First-principles data

## AlPt (R-3m, #166)
LDA results
unit-cell volume (hexagonal axes): 86.30 Å³
number of formula units Z: 3

## Ga3AsS3 (Cm)
r2SCAN+rVV10 results
volume of the unit cell (28 atoms): 615.4 Å³

## As2In7Sb5 (R3m, #160)
MACE-MPA-0+D3(BJ) (machine-learned potential) results
unit cell volume (hexagonal axes, 42 atoms): 1386 Å³
volume per atom: 32.99 Å³

## AlHf2Mn3 (R-3m, #166)
r2SCAN results
volume of the unit cell (hexagonal axes, 18 atoms): 293.2 Å³
volume per atom: 16.29 Å³

## cubic rubidium hexabromostannate
LDA results
conventional cell volume (Z = 4): 1102 Å³

## Ta2Te3 (P21/m, #11)
r2SCAN results
volume of the unit cell (10 atoms): 277.5 Å³

## LiAgAl2Se4 (I-4)
vdW-DF-cx results
conventional cell volume (Z = 2): 386.7 Å³
volume per atom: 24.17 Å³

## K2AuCuTe2 (C2/m)
r2SCAN results
cell volume (Z = 2): 430.6 Å³
volume per atom: 35.89 Å³

## bcc sodium
MACE-MPA-0 (machine-learned potential) results
cell volume V (2 atoms): 73.23 Å³
volume per atom: 36.62 Å³

## Sr3Ca2O5 (C2/m)
r2SCAN results
conventional cell volume: 316.8 Å³
number of formula units Z: 2

## C4InK (P6/mmm, #191)
r2SCAN+rVV10 results
unit-cell volume: 218.6 Å³
number of atoms in the cell: 12

## ZrPt2Ga (P63/mmc)
LDA results
cell volume V: 132.6 Å³
number of formula units Z: 2
volume per atom: 16.58 Å³